{"formula": "magnesium oxide", "case": "[001] axis strained by +1.6%, remaining dimensions unchanged", "xc": "PBE+D3", "calculated band gap [eV]": 4.61, "measured": "unstrained MgO (magnesia, Fm-3m): band gap 7.8 eV"}